strontium aluminum molybdenum oxide (Sr3Al2MoO9) in #164, neutral oxygen vacancy (next to 1 Al and 1 Mo), pure-element reservoirs, 45-atom supercell by GGA-PBEsol -> E_f 5.04 eV
MgSiO3 in Imm2, neutral O vacancy (site 4 of 4), 30-atom cell, from the pure elements by MACE-MPA-0 (machine-learned potential) -> E_f 6.92 eV